[HSE06 with r²SCAN's spin-orbit shift] SiH/MgAl2S4 vdW heterojunction: calculated lower sheet's gap = 3.02 eV, calculated upper sheet's gap = 2.91 eV
[HSE06] alpha-BeH2 (Ibam): calculated band gap = 6.7 eV
[r²SCAN] ramsdellite-type TiO2, Rh replacing Ti, 1 in 8: substitution energy = 7.9 eV
[PBEsol] KSrHgBi intermetallic (F-43m): mean electron effective mass = 0.20 electron masses
[r²SCAN+rVV10] Zn(H2SO4)2(HSO4)2 (P2_1/c): hole mass (at 5° from a) = 2.5 m_e, hole mass (at 5° from the normal to the ab plane) = 22 m_e
[PBEsol+DMFT] Zr6FeZn (C2/m), neutral Zn vacancy, 32-atom cell: largest lasting moment of a d shell in the paramagnet = 0.690 μB, largest instantaneous moment of a d shell = 1.857 μB
[r²SCAN shifted to the HSE06 gap] NaNdO2 (sodium neodymium oxide) (I4_1/amd): refractive index at long wavelengths = 1.86, electronic permittivity = 3.47, refractive index at 589 nm = 1.90, birefringence at long wavelengths = 0.026, birefringence at 589 nm = 0.028, Abbe number = 35
[r²SCAN] SrZn2In2 intermetallic (I4/mmm): elastic constant (C11) = 92.0 GPa, elastic constant (C12) = 18.1 GPa, elastic constant (C13) = 39.6 GPa, elastic constant (C33) = 87.0 GPa, elastic constant (C44) = 36.2 GPa, elastic constant (C66) = 31.5 GPa
[r²SCAN] Rh3PtSi2 (Pmc21): calculated band gap = 0.0 eV
[revPBE] L12 YPd3 (Pm-3m): lattice constant a = 4.158 Å [experiment: a = 4.076 Å (ordered Cu3Au type)]
[HSEsol] ordered Cd0.2Zn0.8Se0.2Te0.8 (Imm2): calculated smallest direct gap = 1.806 eV
[r²SCAN+rVV10] ZnCrTiSe3S (Cm) (remark: the magnetic order is undecided): net magnetic moment = 0.5 μB per atom
[OFR2] BiPTe3 (C2/m): calculated band gap = 0.3 eV
[r²SCAN] ScAgZnAl intermetallic (F-43m): lowest optical phonon at the zone centre (negative if imaginary) = 120.7 cm⁻¹
[r²SCAN] Ni7Pd intermetallic (P4/mmm): density = 9.64 g/cm³, energy above competing phases = 31 meV/atom, cohesive energy = 4.56 eV/atom, states at Fermi level = 1.21 per eV per atom
[r²SCAN] CaFe2Al2C (P4/mmm): formation energy = -0.1 eV per atom
[r²SCAN] FePtPdNi intermetallic (Amm2), neutral vacancy on the Ni sublattice (site 1 of 2), 32-atom cell: mean outward shift of the defect site's first shell of neighbours = -0.019 Å, largest shift of a host atom = 0.064 Å
[r²SCAN+U+rVV10] Cs3Cr2I9 (P63/mmc): sizes of spin moments (with spin-orbit coupling, Cr) = 3.19 μB
[r²SCAN+rVV10] Pb2CdS3 (Imm2): electron mass (along b) = 0.14 m_e, electron mass (along c) = 0.33 m_e, electron mass (along a) = 0.33 m_e
[HSE06] Li5Ni3Sn2O10 (lithium nickel tin oxide) (P-1): sizes of the largest moments within atomic spheres (Ni) = 1.66 μB, sizes of the largest moments within atomic spheres (O) = 0.15 μB
[r²SCAN] Sc3MgAg4 intermetallic (P4/mmm) (remark: metallic, and in good metals electrons carry most of the heat): bulk over shear modulus = 2.52, longitudinal sound speed = 4.48 km/s, transverse sound speed = 2.28 km/s, mean sound speed = 2.56 km/s, Debye temperature = 283 K, minimum lattice thermal conductivity = 0.69 W/(m K)
[r²SCAN] Zr2FeNiSb2 (I-42d), at 300 K: lattice thermal conductivity = 17 W/(m K), isotopically pure lattice thermal conductivity = 18 W/(m K), lattice thermal conductivity in 100 nm grains = 11 W/(m K), lattice thermal diffusivity = 8.2 mm²/s, isochoric heat capacity = 2.05 MJ/(m³ K), heat capacity weighted anharmonic linewidth percent of frequency = 0.52
[MACE-MPA-0+D3(BJ) (machine-learned potential)] YSc2InN4 (yttrium scandium indium nitride) (R3m): bulk modulus = 184 GPa
[r²SCAN+DMFT at 600 K with a fixed double counting] ScFeAl intermetallic (Imma), double counting: fixed, bands: r2scan, kelvin: 600: magnetic ions' share of the states at the poorer edge of the gap by DMFT, taken as 0 if there is no gap or a wide band sets it = 0.00 %